First-principles data

| Crystal | Symmetry | System | Functional | Remark | Result |
|---|---|---|---|---|---|
| Er<sub>3</sub>Fe<sub>2</sub>Si<sub>3</sub> | Cmcm | double counting: fixed, bands: r2scan, kelvin: 600 | r2SCAN+DMFT at 600 K with a fixed double counting | 4f levels left out | relative DMFT spectral weight of the magnetic ions at the poorer gap edge (taken as 0 for no gap or a gap set by a wide band) 0.00 %; electronic heat capacity coefficient by DMFT 10.88 mJ/(mol K²) |
| Sc2NiAs | - | (010) film, about 9 Å thick (on the ordered crystal's own axes), with Pt for the outermost Ni | PBEsol+DMFT | - | linear specific heat coefficient γ 10.644 mJ/(mol K²) |
| Zn3In2Te6 | R3 | - | r2SCAN+rVV10 | - | vibrational entropy at 50 K 89 J/(mol K); vibrational entropy at 100 K 209 J/(mol K); vibrational entropy at 200 K 374 J/(mol K); vibrational entropy at 298 K 478 J/(mol K); vibrational entropy at 600 K 668 J/(mol K); vibrational entropy at 1000 K 806 J/(mol K) |
| La<sub>3</sub>GaO | Pm-3m | - | DFT (r2SCAN) | - | lowest zone-center optical phonon frequency (negative if imaginary) 80.98 cm^-1; directionally averaged linear coefficient of thermal expansion (CTE) at 300 K 11.26 ppm/°C; Grüneisen γ(300 K) 1.547; Cp (300 K) 121.70 J/(mol K); entropy at 298.15 K 205.25 J/(mol K) |